First-principles data

Q: What does DFT-r2SCAN give for hexagonal La2Cu2SnSi [P-6m2, hexagonal]?
A: The convex hull distance ΔE_hull is 30 meV atom⁻¹, the cohesive energy per atom is 4.57 eV atom⁻¹, the electronic DOS g(E_F) is 0.38 per eV per atom, the bare electronic specific heat coefficient γ is 5.40 mJ/(mol K²), the volumetric mass density is 6.51 g/cc and the DFT+SOC formation energy is -0.640 eV atom⁻¹.

Task: estimate the DFT-r2SCAN result for tetragonal UAsTe [I4/mmm, tetragonal].
Answer: convex hull distance ΔE_hull 0.0 meV atom⁻¹, cohesive energy per atom 4.55 eV atom⁻¹, electronic DOS g(E_F) 0.67 per eV per atom, bare electronic specific heat coefficient γ 4.77 mJ/(mol K²), volumetric mass density 9.36 g/cc and DFT+SOC formation energy -1.000 eV atom⁻¹
When UAsTe (I4/mmm) is measured, the density is 9.836 g/cm³ (UGeTe type, X-ray diffraction).

Q: What does DFT-r2SCAN give for rhombohedral La4Ru2Zn [R-3m, rhombohedral]?
A: The convex hull distance ΔE_hull is 91 meV atom⁻¹, the cohesive energy per atom is 4.52 eV atom⁻¹, the electronic DOS g(E_F) is 0.74 per eV per atom, the bare electronic specific heat coefficient γ is 12.25 mJ/(mol K²) and the volumetric mass density is 7.07 g/cc.

Q: What does DFT-r2SCAN give for monoclinic Na5CmO5 [C2/m, monoclinic]?
A: The convex hull distance ΔE_hull is 0.0 meV atom⁻¹, the cohesive energy per atom is 4.05 eV atom⁻¹, the electronic DOS g(E_F) is 0.19 per eV per atom, the bare electronic specific heat coefficient γ is 0.55 ×10⁻⁴ k_B/K per atom, the volumetric mass density is 4.74 g/cc and the total magnetic moment is 5 μB per formula unit.

Q: What does DFT-r2SCAN give for pure Cu5Sn4?
A: The relative formation volume is -6.04 %, the Δ_fH is -25.38 kJ/mol, the E(compound) − E(competing phases) is 14.4 kJ/mol, the Young modulus is 112 GPa, the bulk modulus of elasticity is 95 GPa and the shear modulus is 43 GPa.

Q: What does DFT-r2SCAN give for orthorhombic Na2PdAuIn4 [Amm2, orthorhombic]?
A: The convex hull distance ΔE_hull is 3 meV atom⁻¹, the cohesive energy per atom is 2.82 eV atom⁻¹, the electronic DOS g(E_F) is 0.36 per eV per atom, the bare electronic specific heat coefficient γ is 6.80 mJ/(mol K²), the volumetric mass density is 7.43 g/cc and the DFT+SOC formation energy is -0.412 eV atom⁻¹.

Q: What does DFT-r2SCAN give for tetragonal Sr2Au4AlGe3 [P-4m2, tetragonal]?
A: The convex hull distance ΔE_hull is 16 meV atom⁻¹, the cohesive energy per atom is 3.82 eV atom⁻¹, the electronic DOS g(E_F) is 0.36 per eV per atom, the bare electronic specific heat coefficient γ is 8.6 mJ/(mol K²), the volumetric mass density is 9.42 g/cc and the DFT+SOC formation energy is -0.587 eV atom⁻¹.

Q: What does r2SCAN+U give for La8CoMn7O24 [Pm-3m]?
A: The convex hull distance ΔE_hull is 55 meV atom⁻¹, the electronic DOS g(E_F) is 0.08 per eV per atom, the bare electronic specific heat coefficient γ is 7.2 mJ/(mol K²) and the volumetric mass density is 6.84 g/cc.

Task: estimate the DFT-r2SCAN result for a-Ta0.67N0.33 (remark: a learned potential made the glass; some cells are partly ordered).
Answer: electronic DOS g(E_F) 0.43 per eV per atom and bare linear-in-T coefficient of the electronic specific heat 1.2 ×10⁻⁴ k_B/K per atom

Task: estimate the PET-MAD, harmonic, on a structure that the potential relaxed and DFT didn't result for tetragonal MgNi5As4 [P4_2mc, tetragonal].
Answer: upper-to-lower edge frequency ratio of the lowest phonon band gap (machine-learning potential, 1 if no gap) 1.11, MLIP zero-point energy E_ZPE 33.0 meV atom⁻¹ and vibrational entropy at 298 K by a learned potential 318 J/(mol K)

Q: What does DFT-r2SCAN give for monoclinic La8GaGe2 [C2/m, monoclinic]?
A: The convex hull distance ΔE_hull is 86 meV atom⁻¹, the cohesive energy per atom is 4.30 eV atom⁻¹, the electronic DOS g(E_F) is 0.88 per eV per atom, the bare electronic specific heat coefficient γ is 22.8 mJ/(mol K²) and the volumetric mass density is 6.52 g/cc.

Task: estimate the PBEsol+DMFT result for tetragonal Ti4Fe3Ir [P4/mmm, tetragonal].
Answer: Sommerfeld parameter γ 22.320 mJ/(mol K²)